formula & symmetry & case & functional & remark & result \\
\hline
monoclinic ZrO2 & P21/c & Hf on Zr's site next to N on O's site & PBE0 & - & (2+/4+) charge transition level above the VBM 1.85 eV; (-/2+) charge transition level above the VBM 2.21 eV \\
MnO & Pca21 & - & r2SCAN+U & - & energy gain of the lowest magnetic state found (collinear or noncollinear) over the trial's own order 0.0 meV per magnetic atom; energy gain of noncollinear order at fixed geometry 0.0 meV per magnetic atom; stabilisation energy of non-collinear magnetic order with respect to the lowest-energy collinear order 0.0 meV per magnetic atom; noncoplanar stabilization energy relative to the most stable coplanar or collinear spin configuration 0.0 meV per magnetic atom; energy of the FM state above the lowest magnetic order (collinear or noncollinear) 129 meV per magnetic atom; magnetization allowing for noncollinear spins 0.00 T \\
Cd$_4$MgS$_2$Se$_3$ & Imm2, no. 44 & - & PET-OMat-S (machine-learned potential) & - & lowest zone-centre optic mode frequency (negative when imaginary) 36.47 cm^-1 \\
film of cubic BaNbO$_3$ (111) on rhombohedral Bi$_2$Te$_3$ (0001) & - & - & r2SCAN+rVV10 & - & minimum atom–atom distance between film and substrate 2.66 Å \\
Li2CePuF8 & I-4 & - & HSE06 & - & magnitude of the largest Pu magnetic moment within atomic spheres 4.46 μ_B; magnitude of the largest Ce magnetic moment within atomic spheres 0.94 μ_B \\
Au$_3$LaSr$_2$ & Cmmm, no. 65 & - & r2SCAN & - & 450 nm reflectance 17 %; 550 nm reflectance 60 %; 633 nm reflectance 65 %; 650 nm reflectance 63 % \\
PtOF2 & Pca21 & Ni on Pt's site & r2SCAN+rVV10 with HSE06 band edges & further charges may be stable & number of unpaired electrons in the 0 charge state 0.00; number of unpaired electrons in the -2 charge state 2 \\
OsRuAl4 & P21/c & 2 + 2 superlattice & r2SCAN & - & formation energy -0.6 eV atom⁻¹ \\